Computed values

Within r2SCAN+U, Tl<sub>2</sub>PuCl<sub>6</sub> [C2/m] is found to have a cell volume V of 557.5 Å³, a number of atoms in the cell of 18 and a volume per atom of 30.97 Å³.
Mg<sub>4</sub>Te<sub>3</sub>Se [Pm-3m] was studied in r2SCAN-L, where its cell volume V equals 196.1 Å³ and its number of formula units Z equals 1.
Within r2SCAN+rVV10, CuTaO<sub>2</sub>F<sub>2</sub> [Cmcm] is found to have a cell volume V (Z = 4) of 304.8 Å³.
Within r2SCAN, Ag3PbZn4In(AsO4)6 [C2] is found to have a cell volume V (Z = 2) of 992.2 Å³.
phoenicochroite (lead chromate oxide) was studied in PBE, where its cell volume V (32 atoms) equals 552.0 Å³.
W<sub>3</sub>MoS<sub>4</sub>Se<sub>4</sub> [P-6m2] was studied in GFN1-xTB (tight binding), where its cell volume V equals 215.5 Å³ and its number of formula units Z equals 1.
Within PBEsol, ordered Al<sub>0.75</sub>Ga<sub>0.25</sub>Bi [P-43m] is found to have a cell volume V (8 atoms) of 255.4 Å³.
AgBSe<sub>2</sub> [I-42d] was studied in r2SCANh, where its cell volume V equals 304.6 Å³, its number of atoms in the cell equals 16 and its volume per atom equals 19.04 Å³.
VPt<sub>9</sub>Ga<sub>2</sub> [P4/mmm] was studied in r2SCAN, where its cell volume V (Z = 1) equals 178.4 Å³.
Within PBEsol, KNaCu<sub>2</sub>S<sub>2</sub> [Pnnm] (remark: doubtful: it relaxed to a cell whose proportions differ from the given one's by over 8%) is found to have a cell volume V of 232.5 Å³ and a number of formula units Z of 2.
Within PBEsol, Ag<sub>5</sub>CuSn<sub>2</sub> [Pm] is found to have a cell volume V of 139.9 Å³, a number of atoms in the cell of 8 and a volume per atom of 17.49 Å³.
ScNbP [Pnma] was studied in r2SCAN, where its cell volume V equals 205.2 Å³ and its number of atoms in the cell equals 12.
Within PET-OMat-S (machine-learned potential), neptunium nitride [Fm-3m] is found to have a cell volume V of 114.4 Å³ and a number of atoms in the cell of 8.
BeSn<sub>2</sub>ZnTe<sub>4</sub> [C2/m] was studied in r2SCAN, where its cell volume V equals 425.6 Å³, its number of atoms in the cell equals 16 and its volume per atom equals 26.60 Å³.
Within HSE06, LuWN<sub>3</sub> [R3c] is found to have a cell volume V (hexagonal axes) of 362.0 Å³ and a number of formula units Z of 6.
Within r2SCAN, TlMgBiBr<sub>6</sub> [P312] is found to have a cell volume V (9 atoms) of 322.5 Å³.
Within rigid-ion Morse (force field), Sr<sub>2</sub>TiSnO<sub>6</sub> [P4/mcc] (remark: doubtful) is found to have a cell volume V of 255.0 Å³, a number of formula units Z of 2 and a volume per atom of 12.75 Å³.
Within r2SCAN+rVV10, CsTlCrGeBr6 [F-43m] is found to have a cell volume V (40 atoms) of 1221 Å³ and a volume per atom of 30.52 Å³.
Within PET-OMat-S+D3(BJ) (machine-learned potential), W4MoS7Se3 [Cm] is found to have a cell volume V of 551.6 Å³ and a number of formula units Z of 2.
stannic oxide [P6<sub>4</sub>22] was studied in PBEsol, where its cell volume V (Z = 3) equals 204.0 Å³.
Y2NiSi3 [Pmmn] was studied in r2SCAN, where its cell volume V (Z = 2) equals 216.1 Å³ and its volume per atom equals 18.01 Å³.
B2 nickel monoaluminide was studied in PBEsol, where its cell volume V equals 23.47 Å³ and its number of formula units Z equals 1.
GdTiO3 [Pnma] was studied in r2SCAN, where its cell volume V equals 234.8 Å³, its number of atoms in the cell equals 20 and its volume per atom equals 11.74 Å³.
Within PBE, SnSi [Pmma] is found to have a cell volume V (4 atoms) of 110.8 Å³.
Within HISS, Ga<sub>2</sub>CO [P-4m2] is found to have a cell volume V of 47.49 Å³, a number of formula units Z of 1 and a volume per atom of 11.87 Å³.
Within r2SCAN+rVV10, ZrSe2 [R-3m] is found to have a cell volume V (hexagonal axes, Z = 3) of 237.2 Å³.
4H-elemental silver [P6<sub>3</sub>/mmc] was studied in PBEsol, where its cell volume V (4 atoms) equals 66.63 Å³.
WMo2TiSe8 [P3m1] was studied in rVV10, where its cell volume V equals 260.1 Å³ and its number of formula units Z equals 1.
InSnBi [F-43m] was studied in PET-OMat-S (machine-learned potential), where its cell volume V (12 atoms) equals 419.9 Å³.
Within r2SCAN, K3Cd4As4 [I4/mmm] is found to have a cell volume V (22 atoms) of 591.4 Å³.
Within r2SCAN, Sr2CoReO6 (strontium cobalt rhenium oxide) [I4/m] is found to have a cell volume V of 243.4 Å³, a number of atoms in the cell of 20 and a volume per atom of 12.17 Å³.
layered LiNiO2 [R-3m] was studied in PBEsol, where its cell volume V (hexagonal axes) equals 98.94 Å³ and its number of atoms in the cell equals 12.